{"compound": "Te₄₇Ge₃₅Ga₁₀Si₈ glass", "method": "a learned potential", "ρ_mass [g/cc]": 5.057, "number of atoms per unit volume [atoms/nm³]": 32.191, "mean coordination number ⟨r⟩": 3.205}
{"compound": "Te₇₇Ga₁₇In₆ glass", "method": "r2SCAN+rVV10", "remark": "a learned potential made the glass", "mass density ρm [g/cc]": 5.595, "Young's modulus (Y) [GPa]": 23.115, "mean coordination": 2.837, "mean bond length ⟨d⟩ [Å]": 2.761, "formation energy per atom (E_form) [eV per atom]": -0.128}
{"compound": "Pd2CuHg2", "space_group": "Cmmm", "method": "r2SCAN", "mass per unit volume [g/cc]": 13.13, "E_coh [eV per atom]": 2.72, "D(EF) [per eV per atom]": 0.328}
{"compound": "Mg2BN2F", "space_group": "P-6m2", "method": "r2SCAN+rVV10", "mass per unit volume [g/cc]": 2.27, "decomposition energy (negative if stable) [meV atom⁻¹]": 69, "E_coh [eV per atom]": 5.18}
{"compound": "scheelite-type TcAgO₄", "space_group": "I4₁/a", "method": "r2SCAN", "mass per unit volume [g/cc]": 5.52, "decomposition energy (negative if stable) [meV atom⁻¹]": -154, "E_coh [eV per atom]": 4.64}
{"compound": "TiGaN₂", "space_group": "P3m1", "method": "r2SCAN", "mass per unit volume [g/cc]": 5.74, "decomposition energy (negative if stable) [meV atom⁻¹]": 65, "E_coh [eV per atom]": 5.51, "D(EF) [per eV per atom]": 0.21}
{"compound": "Sn₇Pd₂Sr₃", "space_group": "Cmmm", "method": "r2SCAN", "mass per unit volume [g/cc]": 6.68, "decomposition energy (negative if stable) [meV atom⁻¹]": 34, "E_coh [eV per atom]": 3.64, "D(EF) [per eV per atom]": 0.45}
{"compound": "Zn₆SiCl₁₆", "space_group": "I4̄3m", "method": "r2SCAN", "mass per unit volume [g/cc]": 2.69, "decomposition energy (negative if stable) [meV atom⁻¹]": -1, "E_coh [eV per atom]": 2.89}